Calculated properties

triclinic NaSi3BO8 in P-1; r2SCAN; shortest B–O bond length: 1.45 angstrom; shortest Si–O bond length: 1.59 angstrom; shortest Na–O bond length: 2.36 angstrom
monoclinic La8CoRh2Pd in P2/m; r2SCAN; shortest La–Co bond length: 2.68 angstrom; shortest La–Rh bond length: 2.80 angstrom; shortest La–Pd bond length: 2.93 angstrom
tetragonal MgVPd6 in P4/mmm; r2SCAN; Pd–Pd nearest-neighbor distance: 2.71 angstrom; shortest V–Pd bond length: 2.71 angstrom; shortest Mg–Pd bond length: 2.76 angstrom
orthorhombic Ca4In3Ge in Pmm2; r2SCAN; shortest In–Ge bond length: 2.82 angstrom; In–In nearest-neighbor distance: 2.92 angstrom; shortest Ca–Ge bond length: 3.14 angstrom; shortest Ca–In bond length: 3.25 angstrom
triclinic C10H11Br3N4NiO in P-1; r2SCAN+rVV10; shortest O–H bond length: 0.98 angstrom; shortest N–H bond length: 1.04 angstrom; shortest C–H bond length: 1.08 angstrom; shortest C–N bond length: 1.28 angstrom; shortest C–Br bond length: 1.85 angstrom; shortest Ni–N bond length: 2.00 angstrom
RhGeSe in P21; r2SCAN; shortest Rh–Ge bond length: 2.40 angstrom; shortest Rh–Se bond length: 2.44 angstrom
monoclinic Zr2RhGe2 in C2/m; r2SCAN; shortest Rh–Ge bond length: 2.41 angstrom; shortest Zr–Ge bond length: 2.75 angstrom
orthorhombic Ru2P (diruthenium phosphide) in Pnma; r2SCAN; shortest Ru–P bond length: 2.26 angstrom
triclinic C16H15NO5S in P-1; r2SCAN+rVV10; shortest H–N bond length: 1.03 angstrom; shortest C–H bond length: 1.08 angstrom; shortest C–O bond length: 1.22 angstrom; C–C nearest-neighbor distance: 1.38 angstrom; shortest C–N bond length: 1.40 angstrom; shortest O–S bond length: 1.44 angstrom
hexagonal Sc6CuSb2 in P-62m; r2SCAN; shortest Sc–Cu bond length: 2.69 angstrom; shortest Sc–Sb bond length: 2.99 angstrom
monoclinic YCrTiO6 in Cc; r2SCAN+U; shortest Cr–O bond length: 1.70 angstrom; shortest Ti–O bond length: 1.85 angstrom; shortest Y–O bond length: 2.21 angstrom
Li2MgSi in P-43m; r2SCAN; Li–Li nearest-neighbor distance: 2.50 angstrom; shortest Li–Si bond length: 2.72 angstrom; shortest Mg–Si bond length: 2.76 angstrom
Na8SnP4 in Fd-3m; r2SCAN; shortest Sn–P bond length: 2.55 angstrom; shortest Na–Sn bond length: 2.94 angstrom; shortest Na–P bond length: 2.95 angstrom
Prussian blue analogue K2NiFe(CN)6; r2SCAN; shortest C–N bond length: 1.17 angstrom; shortest Fe–C bond length: 1.87 angstrom; shortest Ni–N bond length: 2.04 angstrom; shortest K–N bond length: 3.63 angstrom
tetragonal Mg30ZnCrO32 in P4/mmm; r2SCAN+U; shortest Zn–O bond length: 2.00 angstrom; shortest Mg–O bond length: 2.04 angstrom; shortest Cr–O bond length: 2.10 angstrom
tetragonal V14MoIr in P4/mmm; r2SCAN; V–V nearest-neighbor distance: 2.58 angstrom; shortest V–Ir bond length: 2.60 angstrom; shortest V–Mo bond length: 2.60 angstrom